r²SCAN+rVV10 predicts that a trigonal ZrS2(0001)/tetragonal CuGaS2(101) stack has an ideal work of separation (W_sep) of 0.308 J/m2, a minimum atom–atom distance between film and substrate of 2.26 Å and an interface dipole potential step ΔV of 0.191 eV. r²SCAN+rVV10 gives a body-centered cubic Li(111)/cubic SrHg(111) stack, lattice match 4 an ideal work of separation (W_sep) of 1.29 J/m2, a minimum atom–atom distance between film and substrate of 2.63 Å and a contact potential difference Φ(Li) − Φ(SrHg) of -0.139 eV. r²SCAN+rVV10 predicts that a tetragonal CuAlSe2(110)/tetragonal AlInP2(112) [zincblende (110)] stack, lattice match 2 has an ideal work of adhesion of 1.54 J/m2, a d_min across the interface of 2.22 Å and an interfacial dipole shift of 0.21 eV. r²SCAN+rVV10 predicts that a tetragonal MnIr(110)/orthorhombic CuSbS2(001) stack (remark: this method failed a lab check: work of separation) has an ideal work of separation (W_sep) of 2.59 J/m2. r²SCAN+rVV10 gives NiAl(110) in contact with ζ-Fe2N-type Mo2C(110) a separation work of 3.50 J/m2, a work of adhesion (capped at twice the metal surface energy) of 3.50 J/m2, an equilibrium wetting angle θ_eq of 41 ° and an interface spacing of 1.87 Å. r²SCAN+rVV10 predicts that Zn(0001) in contact with antifluorite-type Na2O(110) (remark: this method failed its lab check) has a separation work of 1.06 J/m2, a work of adhesion (capped at twice the metal surface energy) of 1.06 J/m2 and an equilibrium wetting angle θ_eq of 34 °. r²SCAN+rVV10 predicts that P63/mmc Co(0001) on P-3m1 BaMg2P2(0001), fit 2 (remark: this method failed a lab check: work of separation) has an ideal work of separation (W_sep) of 1.65 J/m2. r²SCAN+rVV10 predicts that a monoclinic MoO2(10-1)/hexagonal Ru(0001) stack, lattice match 2 has an ideal work of separation (W_sep) of 2.53 J/m2, a minimum atom–atom distance between film and substrate of 1.99 Å and a contact potential difference Φ(MoO2) − Φ(Ru) of 1.10 eV. r²SCAN+rVV10 gives an α-Al(110)/rhombohedral perovskite CsGeI3(11-20) stack (remark: this method failed a lab check: work of separation) an ideal work of separation (W_sep) of 0.196 J/m2. r²SCAN+rVV10 gives Cd(0001) on CaF2(110) (fluorite structure) (remark: this method failed a lab check: a work of adhesion's change between two substrates) a separation work of 0.42 J/m2, a work of adhesion (capped at twice the metal surface energy) of 0.42 J/m2 and an equilibrium wetting angle θ_eq of 95 °. r²SCAN+rVV10 gives Amm2 BaTiO3(010) on Fm-3m Mg2Ge(111) an ideal work of separation (W_sep) of 0.993 J/m2, a minimum atom–atom distance between film and substrate of 1.93 Å and an interface dipole potential step ΔV of 0.351 eV. r²SCAN+rVV10 gives a cubic Laves phase YPt2(110)/orthorhombic ZnSiN2(010) stack (remark: this method failed a lab check: work of separation) an ideal work of separation (W_sep) of 2.22 J/m2.